Computed values

2H-WS2 (P63/mmc) by r²SCAN -> rms deviation of sulfur atoms from their equilibrium positions along one axis at 0 K 4.3 pm, rms deviation of sulfur atoms from their equilibrium positions along one axis at room temperature 7.1 pm, rms deviation of tungsten atoms from their equilibrium positions along one axis at 0 K 2.7 pm, rms deviation of tungsten atoms from their equilibrium positions along one axis at room temperature 6.0 pm
ordered Hg0.25Cd0.75S (P-43m, cubic) by r²SCAN -> rms deviation of sulfur atoms from their equilibrium positions along one axis at 0 K 5.3 pm, rms deviation of sulfur atoms from their equilibrium positions along one axis at room temperature 12.1 pm, rms deviation of cadmium atoms from their equilibrium positions along one axis at 0 K 4.7 pm, rms deviation of cadmium atoms from their equilibrium positions along one axis at room temperature 13.6 pm, rms deviation of mercury atoms from their equilibrium positions along one axis at 0 K 4.7 pm, rms deviation of mercury atoms from their equilibrium positions along one axis at room temperature 16.6 pm
ordered Ga0.25Al0.75Sb (P-43m, cubic) by r²SCAN -> rms deviation of aluminum atoms from their equilibrium positions along one axis at 0 K 5.4 pm, rms deviation of aluminum atoms from their equilibrium positions along one axis at room temperature 10.3 pm, rms deviation of gallium atoms from their equilibrium positions along one axis at 0 K 4.5 pm, rms deviation of gallium atoms from their equilibrium positions along one axis at room temperature 10.4 pm, rms deviation of antimony atoms from their equilibrium positions along one axis at 0 K 3.9 pm, rms deviation of antimony atoms from their equilibrium positions along one axis at room temperature 9.6 pm
MgCdTeSe (R3m) by r²SCAN -> rms deviation of magnesium atoms from their equilibrium positions along one axis at 0 K 6.3 pm, rms deviation of magnesium atoms from their equilibrium positions along one axis at room temperature 13.8 pm, rms deviation of selenium atoms from their equilibrium positions along one axis at 0 K 4.7 pm, rms deviation of selenium atoms from their equilibrium positions along one axis at room temperature 12.8 pm, rms deviation of cadmium atoms from their equilibrium positions along one axis at 0 K 4.8 pm, rms deviation of cadmium atoms from their equilibrium positions along one axis at room temperature 15.8 pm